PBEsol predicts that Ag2Al (Immm, #71) has a cell volume of 96.04 Å³ and a number of formula units Z of 2. MACE-MPA-0 (machine-learned potential) predicts that CsK2Tl3I6 (Cm) has a cell volume (Z = 2) of 1167 Å³. r2SCAN+rVV10 predicts that NbSi2 (Cmcm, #63) has a cell volume (12 atoms) of 179.2 Å³. PBE gives Ba2MgReO6 (Fm-3m, #225) a cell volume (40 atoms) of 540.4 Å³. r2SCAN+rVV10 gives TlCdAsS3 (Cmce) a cell volume of 1194 Å³, a number of formula units Z of 8 and a volume per atom of 24.87 Å³. PBEsol gives SrYbMg4Sb4 (P2/m) a cell volume of 283.5 Å³ and a number of formula units Z of 1. SevenNet-l3i5 (machine-learned potential) gives ordered InP0.25As0.5Sb0.25 (R3m, #160) a cell volume (hexagonal axes) of 733.6 Å³ and a number of atoms in the cell of 24. LAK gives W2C (P-31m, #162) a cell volume (Z = 3) of 113.8 Å³. r2SCAN+rVV10 predicts that AlGe2Se (P6_3/mmc, #194) has a cell volume of 381.1 Å³ and a number of atoms in the cell of 16. r²SCAN predicts that Ca2ZnGe3 (Pmm2) has a cell volume of 133.2 Å³ and a number of atoms in the cell of 6. r²SCAN predicts that Li6BN3 (R-3m, #166) has a cell volume (hexagonal axes) of 285.6 Å³, a number of atoms in the cell of 30 and a volume per atom of 9.520 Å³. AM05 predicts that ZrGeO4 (Cmmm, #65) has a cell volume of 133.1 Å³, a number of atoms in the cell of 12 and a volume per atom of 11.09 Å³. r²SCAN predicts that antifluorite K2Te has a cell volume (Z = 4) of 548.6 Å³. PBE predicts that BaCaTi2O6 (P4/mmm, #123) has a cell volume of 124.0 Å³, a number of formula units Z of 1 and a volume per atom of 12.40 Å³. r²SCAN predicts that Y3InO6 (P1, #1) has a cell volume (20 atoms) of 289.8 Å³. PBE gives WCrN2 (P3m1) (remark: doubtful) a cell volume (8 atoms) of 74.37 Å³.